Calculated properties

Crystal, Symmetry, Functional, Result
rhombohedral LiAuF2, "R-3m, #166", PBEsol, "cell volume (hexagonal axes, 12 atoms) 141.2 Å³"
hexagonal Ti6IrGa2, "P-62m, #189", HSE06, cell volume (9 atoms) 146.6 Å³; volume per atom 16.29 Å³
cubic Mo3Al, "Pm-3m, #221", vdW-DF2, cell volume 66.44 Å³; number of atoms in the cell 4
orthorhombic PrRh5P2, "Immm, #71", r2SCAN, cell volume (Z = 2) 249.4 Å³
triclinic Zn3(SO4)2(TeO3), "P1, #1", r2SCAN, cell volume (17 atoms) 244.5 Å³
triclinic Mg2Cd3Hg3Se2Te6, "P1, #1", PET-MAD-S 1.6+D3(BJ) (machine-learned potential), cell volume 524.4 Å³; number of atoms in the cell 16
rhombohedral YSc3O6, "R3, #146", r2SCAN, cell volume (hexagonal axes) 368.7 Å³; number of atoms in the cell 30; volume per atom 12.29 Å³
Ti8N7, P4332, PBEsol, cell volume (60 atoms) 594.6 Å³
MgMnCu4Ga2, P4/mmm, r2SCAN, cell volume 107.0 Å³; number of atoms in the cell 8
monoclinic LiH3O2, "C2/m, #12", r2SCAN+D3(BJ), cell volume 171.5 Å³; number of formula units Z 4; volume per atom 7.146 Å³
perovskite MgNi3C, -, r2SCAN, cell volume 54.15 Å³; number of atoms in the cell 5
rhombohedral InGaN2, "R-3m, #166", LAK, cell volume (hexagonal axes) 135.2 Å³; number of atoms in the cell 12